First-principles data

At the HSE06 hybrid DFT level, BWO (Bi2WO6) [Aea2] shows a calculated VBM–CBM gap of 3.31 eV.
When ZnS (ZnS type) is measured, the static permittivity is 8.3. At the r2SCAN meta-GGA level, 4H-zinc(II) sulfide (initial symmetry P63mc) shows a static εr of 8.5.
At the r2SCAN with HSE06 band edges level, the O self-interstitial in orthorhombic lanthanum scandate [Pnma] shows an unpaired-electron count n_unp at a net charge of +1 of 1, an unpaired-electron count n_unp at a net charge of 0 of 0.00 and an unpaired-electron count n_unp at a net charge of -2 of 0.00.
According to r2SCAN meta-GGA, CsKScBiTe4 [P2/m] has a static εr of 21.0.
At the DFT (PBEsol) level, Sc4PAsBi2 [P2/m] (at 1 GPa) shows an electronic density of states near the Fermi level (within about 0.2 eV) of 0.385 states/eV per atom.
At the r2SCAN meta-GGA level, CdLa2MnO6 [R-3] shows an enthalpy of formation of -2.78 eV atom⁻¹.
According to r2SCAN+D4+SOC, Na3InP2 [Ibam] has an enthalpy of formation of -0.48 eV atom⁻¹.
According to MACE-MPA-0 (machine-learned potential), CoPtNiCuAl4 [I4mm] has a polycrystalline transverse sound velocity of 2.583 km s⁻¹ and a Debye characteristic temperature from elastic data of 369.8 K.
According to r2SCAN with HSE06 band edges, interstitial H in Mg4TiN4 [P-1] (in the growth that favours it most) has a defect formation energy at the valence band maximum (q = +1) of -1.12 eV and a defect formation energy at the valence band maximum (q = -1) of 2.97 eV.
According to r2SCAN+rVV10, CuAlGe2P4 [I-4] (temperature: 300) has a maximum directional lattice thermal conductivity at 300 K from the Boltzmann transport equation with r2SCAN of 40.85 W/m-K, a Tr(κL)/3 of the isotopically pure material at 300 K (BTE, r2SCAN functional) of 42.04 W/m-K, a four-phonon contribution to the total scattering rate of heat-carrying phonons at 300 K (BTE, r2SCAN) of 7.0 %, a phonon mean-free-path at a normalised accumulated thermal conductivity of 0.5 at 300 K (Peierls–Boltzmann equation, r²SCAN) of 495.8 nm, a lattice thermal conductivity along the a axis at 300 K from the Boltzmann transport equation with r2SCAN of 40.85 W/m-K and a κL along b at 300 K (r2SCAN, phonon BTE) of 40.85 W/m-K.
According to r2SCAN + SOC, holes in BaSn(PO4)2 [C2/m] has a maximum power factor divided by relaxation time at 300 K of 14 ×10¹⁰ W/(m K² s), a maximum power factor divided by relaxation time at 600 K of 25 ×10¹⁰ W/(m K² s) and a maximum power factor divided by relaxation time at 900 K of 29 ×10¹⁰ W/(m K² s).
According to DFT (PBEsol), SnPbMg2SeTe3 [Pm] has a calculated VBM–CBM gap of 0.88 eV.